tetragonal Zn5Cu3Sr2 (#115)
functional: DFT-r2SCAN
field gradient Vzz (Sr): 1.20 ×10²¹ V/m²
field gradient's asymmetry (Sr): 0.05
quadrupole coupling size (Sr): 8.83 MHz
highest NQR line (Sr): 1.47 MHz

hexagonal Ga2PtMg6 (#189)
functional: DFT-r2SCAN
field gradient Vzz (Ga): 8.19 ×10²¹ V/m²
field gradient's asymmetry (Ga): 0.00
quadrupole coupling size (Ga): 33.9 MHz
highest NQR line (Ga): 16.9 MHz

C12H8Br2O (Ccc2)
functional: r2SCAN+rVV10
field gradient Vzz (O): 17.6 ×10²¹ V/m²
field gradient's asymmetry (O): 0.65
quadrupole coupling size (O): 10.9 MHz
highest NQR line (O): 3.05 MHz
field gradient Vzz (Br): 75.5 ×10²¹ V/m²
field gradient's asymmetry (Br): 0.08

orthorhombic Ga2In3Zn9 (#71)
functional: DFT-r2SCAN
field gradient Vzz (Ga): 1.37 ×10²¹ V/m²
field gradient's asymmetry (Ga): 0.37
quadrupole coupling size (Ga): 5.68 MHz
highest NQR line (Ga): 2.90 MHz

tetragonal InTl2KF6 (#87)
functional: DFT-r2SCAN
field gradient Vzz (K): -0.032 ×10²¹ V/m²
field gradient's asymmetry (K): 0.00
quadrupole coupling size (K): 0.047 MHz
highest NQR line (K): 0.024 MHz
field gradient Vzz (Tl): -9.17 ×10²¹ V/m²
field gradient's asymmetry (Tl): 0.00

hexagonal Cr4GeSiC2 (#187)
functional: DFT-r2SCAN
field gradient Vzz (C): 0.30 ×10²¹ V/m²
field gradient's asymmetry (C): 0.00

monoclinic Al11MnY (#12)
functional: DFT-r2SCAN
field gradient Vzz (Y): -2.35 ×10²¹ V/m²
field gradient's asymmetry (Y): 0.63
field gradient Vzz (Mn): 1.53 ×10²¹ V/m²
field gradient's asymmetry (Mn): 0.02
quadrupole coupling size (Mn): 12.2 MHz
highest NQR line (Mn): 3.65 MHz

cubic Ba3SbO (#221)
functional: r2SCAN+rVV10
field gradient Vzz (Ba): -17.1 ×10²¹ V/m²
field gradient's asymmetry (Ba): 0.00
quadrupole coupling size (Ba): 97.5 MHz
highest NQR line (Ba): 48.8 MHz
field gradient Vzz (Sb): 0.00 ×10²¹ V/m²
field gradient Vzz (O): 0.00 ×10²¹ V/m²

RbBiSiS4 (P21/c)
functional: r2SCAN+rVV10
field gradient Vzz (Rb): 2.37 ×10²¹ V/m²
field gradient's asymmetry (Rb): 0.21
quadrupole coupling size (Rb): 7.65 MHz
highest NQR line (Rb): 3.85 MHz
field gradient Vzz (Bi): 12.5 ×10²¹ V/m²
field gradient's asymmetry (Bi): 0.23

orthorhombic GaCaRbTe3 (#63)
functional: r2SCAN+rVV10
field gradient Vzz (Rb): -0.36 ×10²¹ V/m²
field gradient's asymmetry (Rb): 0.31
quadrupole coupling size (Rb): 1.15 MHz
highest NQR line (Rb): 0.584 MHz
field gradient Vzz (Ca): 1.24 ×10²¹ V/m²
field gradient's asymmetry (Ca): 0.35

tetragonal Pb3Sr5F (#140)
functional: DFT-r2SCAN
field gradient Vzz (F): 0.53 ×10²¹ V/m²
field gradient's asymmetry (F): 0.00

tetragonal SnAl2Se4 (#87)
functional: r2SCAN+rVV10
field gradient Vzz (Se): -5.32 ×10²¹ V/m²
field gradient's asymmetry (Se): 0.57